DFT-r2SCAN run on V8Al9Zn14CuN32 (P1) finished: unit cell volume = 713.0 Å³, number of atoms in the cell = 64, volume per atom = 11.14 Å³
DFT-r2SCAN run on Hf2ScKO6 (Amm2) finished: unit cell volume (Z = 2) = 272.5 Å³, volume per atom = 13.62 Å³
DFT-HSE06 run on AgScTe2 (P63mc) finished: unit cell volume (Z = 2) = 234.4 Å³, volume per atom = 29.30 Å³
DFT-PBEsol run on Ni3PdB2 (Pm) finished: unit cell volume (6 atoms) = 59.67 Å³, volume per atom = 9.945 Å³
DFT-PBEsol run on Cu2ScIn (Immm) finished: unit cell volume = 126.0 Å³, number of atoms in the cell = 8
DFT-PBEsol run on CoLa2CaO6 (R-3) finished: unit cell volume (hexagonal axes, 30 atoms) = 374.7 Å³, volume per atom = 12.49 Å³
DFT-r2SCAN run on zinc-blende CdTe (F-43m) finished: unit cell volume (Z = 4) = 282.0 Å³
r2SCAN+rVV10+SOC run on ZnPdPt2Mg4 (R-3m) finished: unit cell volume (hexagonal axes) = 375.0 Å³, number of atoms in the cell = 24
PET-MAD-S 1.6 (machine-learned potential) run on ordered ZnS0.5Se0.5 (P-4m2) finished: unit cell volume = 84.51 Å³, number of atoms in the cell = 4
DFT-r2SCAN run on Au3CuS2 (C2/m) finished: unit cell volume = 559.9 Å³, number of atoms in the cell = 24
r2SCAN+rVV10 run on Ti5SiSb2 (I4/mcm) finished: unit cell volume (32 atoms) = 547.8 Å³
r2SCAN+D4 run on Zn3CdS4 (P-43m) finished: unit cell volume = 165.5 Å³, number of formula units Z = 1
SevenNet-l3i5+D3(BJ) (machine-learned potential) run on Ag8S3O (F-43m) finished: unit cell volume = 1152 Å³, number of atoms in the cell = 48
r2SCAN+D3(BJ) run on C4H4N2O3 (P-1) finished: unit cell volume = 227.6 Å³, number of atoms in the cell = 26
r2SCAN+rVV10 run on Re3TeSe4 (P-1) finished: unit cell volume (Z = 2) = 381.3 Å³
mBEEF run on AuAgRb2Se2 (P-6m2) finished: unit cell volume = 181.5 Å³, number of atoms in the cell = 6